{"formula": "NiAs-type magnesium telluride", "sg": "P6_3/mmc, #194", "case": "uniaxial [11-20] strain of +2%, laterally clamped", "xc": "MN12-L", "harmonic average of the effective mass of holes over crystal directions [m0]": 0.404}
{"formula": "Ga2AlP3", "sg": "C222, #21", "xc": "HSE06", "harmonic average of the effective mass of holes over crystal directions [m0]": 0.269}
{"formula": "LiNb3O8", "sg": "C2/c", "xc": "r2SCAN", "harmonic average of the effective mass of holes over crystal directions [m0]": 1.943, "largest normal-mode wavenumber at the simulation cell's Brillouin-zone center [cm^-1]": 890.9}
{"formula": "YAsO3", "sg": "R3m, #160", "xc": "TASK", "remark": "doubtful", "harmonic average of the effective mass of holes over crystal directions [m0]": 3.530}
{"formula": "C3H3ClN2O3", "sg": "P2_1/m, #11", "xc": "r2SCAN+D4", "harmonic average of the effective mass of holes over crystal directions [m0]": 3.528}
{"formula": "SrZnAl2O5", "sg": "C2, #5", "xc": "MVS", "harmonic average of the effective mass of holes over crystal directions [m0]": 2.143}
{"formula": "La4SnPbO10", "sg": "P2/m, #10", "xc": "PBEsol", "harmonic average of the effective mass of holes over crystal directions [m0]": 1.798, "modulus of rigidity (Hill average) [GPa]": 64.15, "isotropic Young's modulus in the Voigt–Reuss–Hill (VRH) scheme [GPa]": 168.7, "largest normal-mode wavenumber at the simulation cell's Brillouin-zone center [cm^-1]": 556.5, "mixing energy relative to La2SnO5 and La2PbO5 in the Pbam structure [meV/atom]": 1.722, "isotropic Poisson ratio (VRH)": 0.315}
{"formula": "rock-salt SrO", "sg": "Fm-3m", "measured": "shear modulus 58.1 GPa (298 K), Young's modulus 142.3 GPa (300 K, Hill average of single-crystal elastic constants), C11 173 GPa (NaCl type, single crystal, 298 K, adiabatic), C12 46 GPa (rocksalt), C44 59 GPa (cubic, single crystal, 300 K)", "xc": "r2SCAN", "harmonic average of the effective mass of holes over crystal directions [m0]": 0.884, "modulus of rigidity (Hill average) [GPa]": 59.96, "isotropic Young's modulus in the Voigt–Reuss–Hill (VRH) scheme [GPa]": 148.2, "elastic constant C11 [GPa]": 185.1, "elastic constant C12 [GPa]": 47.95, "elastic constant C44 [GPa]": 54.83}